DFT results

| Formula | Space group | Functional | Result |
|---|---|---|---|
| RhMo3B3 | No. 63 | DFT-r2SCAN | unscreened plasma energy of free electrons 3.51 eV; least unscreened plasma energy over polarisations 2.99 eV; plasmonic quality −ε1/ε2 at 633 nm 0.13; sunlight absorbed by an opaque piece 37 %; daylight through a 10 nm film 17 %; width of hyperbolic range 0.00 eV |
| Sc5Pt4Cu | P4/mmm | DFT-r2SCAN | unscreened plasma energy of free electrons 5.79 eV; least unscreened plasma energy over polarisations 3.38 eV; lowest plasmon 12.35 eV; plasmonic quality −ε1/ε2 at 633 nm 1.0; sunlight absorbed by an opaque piece 35 %; daylight through a 10 nm film 56 % |
| RuNi3La2 | No. 166 | DFT-r2SCAN | unscreened plasma energy of free electrons 3.25 eV; least unscreened plasma energy over polarisations 3.09 eV; lowest plasmon 10.10 eV; plasmonic quality −ε1/ε2 at 633 nm 0.13; sunlight absorbed by an opaque piece 39 %; daylight through a 10 nm film 20 % |
| GaCa | No. 63 | DFT-r2SCAN | unscreened plasma energy of free electrons 4.18 eV; least unscreened plasma energy over polarisations 2.35 eV; lowest plasmon 12.49 eV; plasmonic quality −ε1/ε2 at 633 nm 0.36; sunlight absorbed by an opaque piece 41 %; daylight through a 10 nm film 33 % |
| Y2Cu4AlGe3 | P-4m2 | DFT-r2SCAN | unscreened plasma energy of free electrons 4.49 eV; least unscreened plasma energy over polarisations 3.85 eV; lowest plasmon 15.64 eV; sunlight absorbed by an opaque piece 44 %; daylight through a 10 nm film 24 %; width of hyperbolic range 0.00 eV |
| In2Pt2La | No. 139 | DFT-r2SCAN | unscreened plasma energy of free electrons 5.50 eV; least unscreened plasma energy over polarisations 4.91 eV; lowest plasmon 12.27 eV; plasmonic quality −ε1/ε2 at 633 nm 0.34; sunlight absorbed by an opaque piece 38 %; daylight through a 10 nm film 43 % |
| Sn3AuSr2 | No. 69 | DFT-r2SCAN | unscreened plasma energy of free electrons 2.10 eV; least unscreened plasma energy over polarisations 1.41 eV; lowest plasmon 11.35 eV; sunlight absorbed by an opaque piece 53 %; daylight through a 10 nm film 25 %; width of hyperbolic range 0.00 eV |
| PdTeSe | Pmn21 | DFT-r2SCAN | unscreened plasma energy of free electrons 3.66 eV; least unscreened plasma energy over polarisations 2.82 eV; lowest plasmon 17.90 eV; plasmonic quality −ε1/ε2 at 633 nm 0.38; sunlight absorbed by an opaque piece 42 %; daylight through a 10 nm film 40 % |
| Cu4Au3Al4 | I4/mmm | DFT-r2SCAN | unscreened plasma energy of free electrons 6.69 eV; least unscreened plasma energy over polarisations 4.40 eV; lowest plasmon 15.73 eV; plasmonic quality −ε1/ε2 at 633 nm 0.70; sunlight absorbed by an opaque piece 31 %; daylight through a 10 nm film 27 % |
| Zn3Au4CuSr2 | No. 115 | DFT-r2SCAN | unscreened plasma energy of free electrons 5.39 eV; least unscreened plasma energy over polarisations 4.24 eV; lowest plasmon 8.41 eV; plasmonic quality −ε1/ε2 at 633 nm 0.91; sunlight absorbed by an opaque piece 27 %; daylight through a 10 nm film 30 % |
| Zn2Y | No. 227 | DFT-r2SCAN | unscreened plasma energy of free electrons 4.19 eV; lowest plasmon 13.46 eV; plasmonic quality −ε1/ε2 at 633 nm 0.80; sunlight absorbed by an opaque piece 35 %; daylight through a 10 nm film 35 %; mean interband ε2 from 800 to 2500 nm 53 |
| GaNbZr2 | No. 123 | DFT-r2SCAN | unscreened plasma energy of free electrons 3.90 eV; least unscreened plasma energy over polarisations 3.52 eV; lowest plasmon 16.89 eV; plasmonic quality −ε1/ε2 at 633 nm 0.08; sunlight absorbed by an opaque piece 39 %; daylight through a 10 nm film 19 % |